r2SCAN+rVV10 predicts that C10H4Cl2N2S [P-1] has a calculated E_g of 1.60 eV.

r2SCAN+rVV10 gives C13H13NO [P-1] a formation enthalpy of -0.10 eV atom⁻¹.

r2SCAN+rVV10 gives Ag1 Np1 Pb2 S5 [Cmc2₁, no. 36] a mean Bader effective charge Q_B of Ag of 0.40 e, a mean Bader effective charge Q_B of Pb of 1.11 e, a mean Bader effective charge Q_B of Np of 1.99 e and a mean Bader effective charge Q_B of S of -0.92 e.

GAM gives Ag1 Al2 Cu1 Te4 [I4̄2m, no. 121] a conduction-band effective mass of 0.08 m_0.

r2SCAN gives Hf2 In1 Nb1 [P4/mmm, no. 123] a L* (CIELAB colour) of 73, an a* (CIELAB colour) of 4, a b* coordinate in CIELAB colour space of -5 and a metric chroma C*_ab of 6.

r2SCAN+U predicts that Mn1 O6 Te1 Y1 [C2/c, no. 15] (evaluated at temperature T = 600 K) has a lattice contribution to the thermal conductivity parallel to a of 4.2 W/(m K), a phonon thermal conductivity along b of 4.5 W/(m K) and a phonon thermal conductivity parallel to c of 3.5 W/(m K).

r2SCAN predicts that Ru6 Si1 [R3̄m, no. 166] has a ρ_calc of 11.29 g/cm³, an energy relative to the most stable decomposition products of 153 meV per atom, an E_coh of 6.10 eV atom⁻¹ and a Fermi-level density of states of 0.76 per eV per atom.

PET-OMat-S+D3(BJ) (machine-learned potential) gives Cl7 Fe1 W1 [P1, no. 1] (remark: without LO-TO splitting) a maximum zone-center phonon frequency (no LO-TO splitting) of 408 1/cm.

r2SCAN gives the (201) surface plane of Al4 O7 Zn1 [C2/c, no. 15] (Al termination above O, Al and 2 O, from the bulk band edges) a conduction band minimum below the vacuum level of 2.88 eV.

r2SCAN gives BaAg4F12 [Im-3m] an Ag 4d orbital occupancy per atom of 9.1, a centroid of the occupied Ag 4d PDOS (E_F = 0) of -3.23 eV, a Ba 5p orbital occupancy per atom of 6.0, a centroid of the occupied Ba 5p PDOS (E_F = 0) of -10.26 eV, a F 2p orbital occupancy per atom of 5.6 and a centroid of the occupied F 2p PDOS (E_F = 0) of -3.36 eV.

r2SCAN+rVV10 gives Tl2TcCl4F2 [C2/m] a DOS effective mass m_d* of the conduction band of 3.8 m_0, an effective density of states in the conduction band at 300 K of 1.9e+20 per cm³, an energy offset of the next same-spin conduction band of 0.59 eV, an effective mass of a hole (m*_h) of 5.1 m_0, a DOS effective mass m*_DOS (holes) of 6.0 m_0 and an effective density of states in the valence band at 300 K of 3.7e+20 per cm³.

PET-OMat-S (machine-learned potential) predicts that N1 Ta1 V2 [C2/m, no. 12] has a minimum optical phonon frequency ω_min at the Γ point (imaginary modes negative) of 168.3 1/cm.

PBEsol gives Fe3 Ga1 Pt4 [Pmmm, no. 47] a mean atomic volume of 13.7 Å3/atom.

r2SCAN predicts that In2 Ir1 La5 [Pbam, no. 55] has a La 5d orbital occupancy per atom of 2.1, a centroid of the occupied La 5d PDOS (E_F = 0) of -1.55 eV, a La 4f orbital occupancy per atom of 0.1, a centroid of the occupied La 4f PDOS (E_F = 0) of -1.47 eV, an Ir 5d orbital occupancy per atom of 7.9 and a centroid of the occupied Ir 5d PDOS (E_F = 0) of -2.86 eV.

HSE06 gives Ta on Zr's site next to Y on Zr's site in monoclinic ZrO2 [P21/c] a charge-state transition level (+/0) referenced to the VBM of 0.34 eV, a charge-state transition level (+/0) under the CBM of 4.87 eV, a charge-state transition level (0/−) referenced to the VBM of 4.74 eV and a charge-state transition level (0/−) under the CBM of 0.46 eV.

HSE06 + spin-orbit coupling gives electrons in Ba3B2N4 [P212121] a Seebeck coefficient at 300 K and a carrier concentration of 1e+18 cm⁻³ of -544 μV/K, a Seebeck coefficient at 300 K and a carrier concentration of 1e+19 cm⁻³ of -348 μV/K, a Seebeck coefficient at 300 K and a carrier concentration of 1e+20 cm⁻³ of -162 μV/K and a Seebeck coefficient at 300 K and a carrier concentration of 1e+21 cm⁻³ of -22 μV/K.

r2SCAN predicts that LiMgPdSn-type TiFeCoAl has an incompressibility of 207 GPa.

PBEsol predicts that Sr2La2NiTa2N7 [Immm] has a magnetization M of 0.00 μB per atom.

r2SCAN gives Ge1 P1 Zn1 [C2/m, no. 12] a P 3p orbital occupancy per atom of 3.9 and a phosphorus 3p band centre (filled states only, valence band top at zero) of -3.89 eV.

PBEsol gives ordered Zr₀.₇₅Hf₀.₂₅Sb₀.₅As₀.₅ [P6̄m2, no. 187] an electronic DOS in a window of about ±0.4 eV centered on the Fermi energy of 0.295 states/eV per atom.

r2SCAN predicts that Ir1 Pt1 Sn2 [P3̄m1, no. 164] has a mean Bader effective charge Q_B of Ir of -0.94 e, a mean Bader effective charge Q_B of Pt of -0.92 e and a mean Bader effective charge Q_B of Sn of 0.93 e.

r2SCAN shifted to the HSE06 gap gives O8 Pb1 Rb2 Zr3 [R3m, no. 160] a long-wavelength index of refraction of 1.93, a high-frequency dielectric constant of 3.71, an index of refraction at 589 nm of 1.97, a birefringence Δn at long wavelengths of 0.134, a Δn(589 nm) of 0.146 and a V_d of 28.

r2SCAN predicts that Fe1 Si2 Y1 [P2₁/m, no. 11] has an incompressibility of 114 GPa.

r2SCAN+rVV10 predicts that Au2 Be1 F1 H1 O4 [Cmcm, no. 63] has an elastic shear modulus of 26 GPa and an E of 71 GPa.